DFT results

Sr2In3Sn2 (space group C2/m), Sn-119 Mossbauer data / r2SCAN meta-GGA / Sn Mössbauer shift δ (w.r.t. CaSnO3 or SnO2) 2.18 mm/s / tin quadrupole splitting Δ 0.60 mm/s / electric field gradient Vzz at Sn -6.53 ×10²¹ V/m² / EFG asymmetry (Sn) 0.80
BaMgPt2Sn (space group I-4m2), Sn-119 Mossbauer data / r2SCAN meta-GGA / Sn Mössbauer shift δ (w.r.t. CaSnO3 or SnO2) 1.77 mm/s / tin quadrupole splitting Δ 0.27 mm/s / electric field gradient Vzz at Sn -3.22 ×10²¹ V/m² / EFG asymmetry (Sn) 0.00
SnB12H12 (space group C2/c), Sn-119 Mossbauer data / r2SCAN meta-GGA / Sn Mössbauer shift δ (w.r.t. CaSnO3 or SnO2) 4.34 mm/s / tin quadrupole splitting Δ -0.41 mm/s / electric field gradient Vzz at Sn 4.96 ×10²¹ V/m² / EFG asymmetry (Sn) 0.13
SnTaS2 (space group P-6m2), 119Sn Mössbauer spectrum / r2SCAN meta-GGA / Sn Mössbauer shift δ (w.r.t. CaSnO3 or SnO2) 3.10 mm/s / tin quadrupole splitting Δ -1.34 mm/s / electric field gradient Vzz at Sn 16.2 ×10²¹ V/m² / EFG asymmetry (Sn) 0.00